CuF₄Zn in C2/c, at 300 K; r²SCAN; frequency ω at which the normalized cumulative κ_L reaches 50%: 54 cm-1; frequency ω at which the normalized cumulative κ_L reaches 90%: 231 cm-1
Nb₂Rh₅Zr in Pbam; r²SCAN; interband part of Im ε(ω) at a photon energy of 0.5 eV: 83; interband part of Im ε(ω) at a photon energy of 0.75 eV: 49; interband part of Im ε(ω) at a photon energy of 1 eV: 40; interband part of Im ε(ω) at a photon energy of 1.25 eV: 41; interband part of Im ε(ω) at a photon energy of 1.5 eV: 40; interband part of Im ε(ω) at a photon energy of 2 eV: 30
Ba2Ca2BiPO in I4mm; r2SCAN+SOC; hole-band spin splitting: 0.00 meV; valence-band spin-splitting constant: 0.19 eV Å; conduction-band spin splitting: 0.00 meV; k-linear conduction-band spin-splitting coefficient: 0.18 eV Å
BaS₃Ta in P6₃/mmc; r2SCAN+SOC (remark: The undoped crystal's own electrons and holes change the coefficient by 10 μV/K or more up to 10²¹ per cm³ at 300 K, up to 10²¹ at 600 K and up to 10²¹ at 900 K, and the second set's often at heavier doping and lower temperature too. Those values, of which some even have their sign reversed, hang on the overlap, and on giving electrons and holes the same relaxation time. r2SCAN can close a real gap); intrinsic σ/τ along the a axis at room temperature: 33 ×10¹⁸ per Ω m s; intrinsic σ/τ along the a axis at 600 K: 33 ×10¹⁸ per Ω m s; intrinsic σ/τ along the a axis at 900 K: 32 ×10¹⁸ per Ω m s; intrinsic c-axis conductivity normalised by the relaxation time τ at room temperature: 270 ×10¹⁸ per Ω m s; intrinsic c-axis conductivity normalised by the relaxation time τ at 600 K: 270 ×10¹⁸ per Ω m s; intrinsic c-axis conductivity normalised by the relaxation time τ at 900 K: 260 ×10¹⁸ per Ω m s
Bi3InSn2Se8 in C2/m, Pm on Sn's site, in the growth that favours it most; r2SCAN+rVV10 with HSE06 band edges; energy of defect formation with the Fermi level at the gap centre: 0.25 eV
CuB0.5Fe0.5S2 in I-42d, random alloy; r²SCAN; ΔE_f: -0.47 eV/atom
C₅H₁₃N₃O₃ in P-1; r2SCAN+rVV10; ΔE_f: -0.31 eV/atom
InₓGa₁₋ₓAs (x = 0.3125)–AlAs heterointerface, (001) orientation, at the in-plane lattice constant of In₀.₂₅Ga₀.₇₅As; HSE06+SOC; conduction-band offset (AlAs minus In₀.₃₁₂₅Ga₀.₆₈₇₅As): 0.495 eV; valence-band offset (In₀.₃₁₂₅Ga₀.₆₈₇₅As minus AlAs): 0.538 eV; calculated energy gap of In₀.₃₁₂₅Ga₀.₆₈₇₅As: 0.809 eV; calculated energy gap of AlAs: 1.84 eV
Sc3CuGa2 in P-3m1; r²SCAN; bulk modulus B_0: 89 GPa
AgAs₂CuGa₄S₄ in C222; DFT-LDA; ΔE_f: -0.49 eV/atom
ScSi/O-terminated diamond(111) contact; r2SCAN with HSE06 band edges (remark: this method failed its lab check); Φ_Bn: 2.87 eV; Φ_Bp: 2.43 eV
KPZn in P6₃/mmc; r²SCAN; calculated density: 3.11 g/cm3; energy relative to the most stable decomposition products: -106 meV atom⁻¹; E_coh: 2.50 eV/atom
Ge₂La₄Sn₅ in P2/m; r²SCAN; interband part of Im ε(ω) at a photon energy of 0.5 eV: 88; interband part of Im ε(ω) at a photon energy of 0.75 eV: 55; interband part of Im ε(ω) at a photon energy of 1 eV: 38; interband part of Im ε(ω) at a photon energy of 1.25 eV: 30; interband part of Im ε(ω) at a photon energy of 1.5 eV: 23; interband part of Im ε(ω) at a photon energy of 2 eV: 18
Al₂S₃ in Cc; r²SCAN; V/N: 21.9 Å³ per atom
amorphous Hf92La8 oxide; r2SCAN+rVV10 (remark: a learned potential made the glass); harmonic vibrational heat capacity per unit mass at 500 K: 0.320 kJ/(kg K); harmonic vibrational heat capacity per unit mass at 600 K: 0.330 kJ/(kg K)
GaRhSc₂ in P4/mmm; r²SCAN; color coordinate L*: 73; color coordinate a*: 3; b* (CIELAB color): 3; metric chroma C*_ab: 4